Calculations on Zn2SrAs2 (space group No. 164) (temperature: 300, grain: 50) with Boltzmann equation in PET-MAD, on a structure that the potential relaxed and DFT didn't yield a coherence fraction κC/κL at room temperature (MLIP, BTE) of 3 %, a relative contribution of four-phonon processes to the scattering of heat-carrying modes at room temperature, from the Boltzmann transport equation with a machine-learned potential of 7 %, a phonon mean free path at which the normalized cumulative κL reaches 0.5 (BTE with an MLFF, T = 300 K) of 44.5 nm, a κL along a at room temperature (MLIP, BTE) of 5.23 W/(m·K), a lattice thermal conductivity along the b axis at room temperature from the Boltzmann transport equation with a machine-learning potential of 5.23 W/(m·K) and a c-axis phonon thermal conductivity κph at room temperature (Boltzmann transport equation, MLFF) of 3.68 W/(m·K).